First-principles data

Q: What does DFT-r2SCAN give for Sc2Rh3Si (No. 194)?
A: The E_hull is 50 meV per atom, the cohesive energy (E_coh) is 5.86 eV atom⁻¹, the DOS at the Fermi level is 0.50 per eV per atom, the unrenormalized Sommerfeld coefficient γ0 is 7.14 mJ/(mol K²) and the mass density is 7.55 g/cc.

Q: What does r2SCAN+rVV10 give for Cs2Se2Cl (No. 12)?
A: The E_hull is 106 meV per atom, the cohesive energy (E_coh) is 3.00 eV atom⁻¹, the DOS at the Fermi level is 0.018 per eV per atom, the unrenormalized Sommerfeld coefficient γ0 is 0.20 mJ/(mol K²) and the mass density is 3.86 g/cc.

Q: What does r2SCAN+rVV10 give for Cs3Dy2US6 (No. 12)?
A: The E_hull is 7 meV per atom, the DOS at the Fermi level is 0.14 per eV per atom, the unrenormalized Sommerfeld coefficient γ0 is 4.0 mJ/(mol K²), the mass density is 5.47 g/cc, the total magnetic moment μ_tot excluding 4f electrons is 3 μB per formula unit and the formation energy E_f calculated with spin–orbit coupling (SOC) is -2.012 eV atom⁻¹.

Task: estimate the DFT-r2SCAN result for NiRu4Ga5 (No. 123).
Answer: E_hull 29 meV per atom, cohesive energy (E_coh) 4.75 eV atom⁻¹, DOS at the Fermi level 0.72 per eV per atom, unrenormalized Sommerfeld coefficient γ0 16.9 mJ/(mol K²) and mass density 10.21 g/cc